DFT results

Within r²SCAN+rVV10, In23Zn21.2O55.8 glass (remark: a learned potential made the glass) is found to have a mass density ρ_m of 6.387 g cm⁻³, a Young's modulus of 100.629 GPa, a mean number of nearest neighbours around a cation of 4.955, a mean bond distance of 2.091 Å and a formation energy relative to the pure elements of -1.672 eV per atom.

Within r²SCAN+rVV10, La–Al–O–N glass (33.9 at.% La, 11.3 at.% Al, 29.1 at.% O and 25.8 at.% N) (remark: a learned potential made the glass) is found to have a mass density ρ_m of 5.698 g cm⁻³, a Young's modulus of 78.9 GPa, a mean number of nearest neighbours around a cation of 5.36, a mean bond distance of 2.375 Å and a formation energy relative to the pure elements of -2.50 eV per atom.

Within DFT (r2SCAN), FeWB glass (atomic ratio Fe:W:B = 69:5:26) (remark: a learned potential made the glass) is found to have a dens. of 8.14 g cm⁻³.

K6NaMg7H8F13 (Cm) was studied in DFT (r2SCAN), where its mass per unit volume equals 2.61 g cm⁻³, its ΔE vs. competing phases equals 10 meV atom⁻¹ and its cohesive energy E_c equals 3.71 eV per atom.